Task: estimate the LAK result for tetragonal yttrium disilicide (space group I41/amd) (constrained to the USi2 lattice).
Answer: density of electronic states g(E) within roughly 0.2 eV on either side of the Fermi level 0.390 states/eV per atom

Q: What does r²SCAN+rVV10 give for Sb-121 Moessbauer spectrometry of hexagonal CaSb3Zn3 (space group P63/m)?
A: The Sb Mössbauer shift δ (w.r.t. InSb) is 0.36 mm/s, the quadrupolar coupling constant at the Sb nucleus is -2.21 mm/s, the zz component of the Sb electric-field-gradient tensor in its principal axis system is 5.05 ×10²¹ V/m² and the antimony electric field gradient (EFG) asymmetry parameter is 0.60.

Q: What does r2SCAN meta-GGA give for tetragonal Hf2O5Se2Y2 (space group I4/mmm)?
A: The mean Bader atomic volume of yttrium is 13.5 Å3, the mean Bader atomic volume of hafnium is 10.9 Å3, the mean Bader atomic volume of oxygen is 16.1 Å3 and the mean Bader atomic volume of selenium is 28.2 Å3.

Task: estimate the r2SCAN meta-GGA result for triclinic cesium tetradecahydrononaborate (space group P-1).
Answer: 24 component of the elastic stiffness tensor in Voigt notation 1.4 GPa, 25 component of the elastic stiffness tensor in Voigt notation -0.7 GPa, 26 component of the elastic stiffness tensor in Voigt notation -3.1 GPa, 34 component of the elastic stiffness tensor in Voigt notation -1.7 GPa, 35 component of the elastic stiffness tensor in Voigt notation 0.0 GPa and 36 component of the elastic stiffness tensor in Voigt notation -0.9 GPa

Task: estimate the PBEsol+SOC result for the (101) surface of tetragonal CuSb2U (space group P4/nmm) (7.8 Å slab).
Answer: calculated bandgap 0.0 eV

Q: What does r²SCAN + SOC give for trigonal Cd2I6Mn (space group P-31m)?
A: The magnetic anisotropy constant K is 0.023 MJ/m³ and the magnetic anisotropy ΔE is 0.046 meV per magnetic atom.

Task: estimate the r²SCAN+rVV10 with HSE06 band edges result for monolayer PtTe2 on Pb(100) (remark: this method failed a lab check: a barrier's change between two contacts, against spectra).
Answer: electron injection barrier 0.689 eV and hole injection barrier -0.038 eV

Q: What does r2SCAN meta-GGA give for orthorhombic PtSc4Zn3 (space group Pmmm)?
A: The real dielectric function ε_1(633 nm) is -1.4 and the imaginary dielectric function ε_2(633 nm) is 15.

Q: What does DFT (PBEsol) give for orthorhombic NbPd2Si2Ti (space group Pmn21) (remark: doubtful: the average over energy may be far from the value at the Fermi level itself, and can even change the other way)?
A: The density of electronic states g(E) within roughly 0.4 eV on either side of the Fermi level is 0.560 states/eV per atom.

Q: What does r²SCAN+rVV10 give for orthorhombic As2Sr2Zn (space group Ibam)?
A: The magnitude of C_Q(Zn) is 1.55 MHz, the highest nuclear quadrupole resonance frequency of zinc is 0.465 MHz, the zz component of the As electric-field-gradient tensor in its principal axis system is -8.64 ×10²¹ V/m², the arsenic electric field gradient (EFG) asymmetry parameter is 0.33, the magnitude of C_Q(As) is 65.0 MHz and the highest nuclear quadrupole resonance frequency of arsenic is 33.1 MHz.

Q: What does r2SCAN meta-GGA give for YPd2GaSi (space group P4/nmm)?
A: The absorption cross section per particle volume (C_abs/V) for a small sphere immersed in water, 400 to 700 nm is 30 μm²/μm³ and the absorption cross section per particle volume (C_abs/V) for a small sphere immersed in water, 700 to 1350 nm is 5.5 μm²/μm³.

Task: estimate the r²SCAN+rVV10 result for C4H12N2S2Zn (space group C2/c).
Answer: 46 component of the elastic stiffness tensor in Voigt notation -0.9 GPa

Q: What does r2SCAN meta-GGA give for tetragonal Nb2Ni2Rh (space group P4/mbm)?
A: The zz component of the Nb electric-field-gradient tensor in its principal axis system is -2.87 ×10²¹ V/m², the niobium electric field gradient (EFG) asymmetry parameter is 0.75, the magnitude of C_Q(Nb) is 22.2 MHz, the highest nuclear quadrupole resonance frequency of niobium is 3.52 MHz, the zz component of the Ni electric-field-gradient tensor in its principal axis system is 6.29 ×10²¹ V/m² and the nickel electric field gradient (EFG) asymmetry parameter is 0.45.

Task: estimate the r2SCAN meta-GGA result for rhombohedral B2F8NaRb (space group R-3m).
Answer: ab-plane effective electron mass 0.58 m0 and electron effective mass along c 0.61 m0

Q: What does HSE06 hybrid DFT give for cubic Br6GaY (space group Fm-3m)?
A: The B_0 is 35 GPa.

Q: What does HSE06 hybrid DFT give for trigonal BrClErH (space group P-3m1) (remark: 4f levels left out)?
A: The calculated minimum vertical gap between the valence and conduction bands is 5.02 eV.

Q: What does r2SCAN meta-GGA give for orthorhombic GeIr2Si (space group Pmn21)?
A: The plasma frequency ω_p is 4.72 eV, the rms Fermi velocity ⟨v_F²⟩^(1/2) is 5.10 ×10⁵ m/s, the resistivity–mean free path product (ρλ) is 12.4 ×10⁻¹⁶ Ω m², the ħω_p,min is 2.89 eV, the largest intraband plasma frequency is 6.45 eV and the ρ × λ (best axis) is 7.51 ×10⁻¹⁶ Ω m².

Q: What does r2SCAN meta-GGA give for tetragonal CoPd6V (space group P4/mmm)?
A: The average V Bader charge is 1.31 e, the average Co Bader charge is 0.54 e and the average Pd Bader charge is -0.31 e.

Q: What does r2SCAN meta-GGA give for tetragonal AsIrO4 (space group I41md)?
A: The magnetic moment per atom is 0.0 Bohr magnetons per atom.

Q: What does OFR2 give for tetragonal AuPdPtTi (space group I-4m2)?
A: The density of electronic states g(E) within roughly 0.4 eV on either side of the Fermi level is 0.449 states/eV per atom.

Task: estimate the r2SCAN meta-GGA result for tetragonal Ni2ScY (space group P4/mmm) (remark: metallic, and in good metals electrons carry most of the heat).
Answer: B/G ratio 2.41, v_l 5.10 km/s, transverse speed of sound 2.64 km/s, Debye-averaged speed of sound 2.95 km/s, Debye temperature θ_D 340 K and minimum lattice thermal conductivity κ_min 0.86 W/m·K

Task: estimate the r²SCAN+U shifted to the HSE06 gap result for monoclinic La2NiO6Pt (space group C2/m).
Answer: refractive index extrapolated to infinite wavelength 2.31, electronic part of the relative permittivity (ε_el) 5.35, RI at 589 nm 2.40, long-wavelength refractive-index anisotropy 0.062, birefringence at a wavelength of 589 nm 0.070 and Abbe number V_d 21

Q: What does DFT-LDA give for orthorhombic GaHfNi4 (space group Cmmm)?
A: The density of electronic states g(E) within roughly 0.2 eV on either side of the Fermi level is 0.631 states/eV per atom.

Q: What does r2SCAN meta-GGA give for PtAl4Ga (space group P4/mmm)?
A: The atomic volume is 18 A^3/atom.